* CaO<sub>2</sub>H<sub>2</sub>(0001) (P-3m1)/Mg<sub>3</sub>NF<sub>3</sub>(100) (Pm-3m): r²SCAN+rVV10 with HSE06 band edges valence band offset of the film with respect to the substrate -2.24 eV, conduction band offset of the film with respect to the substrate -1.58 eV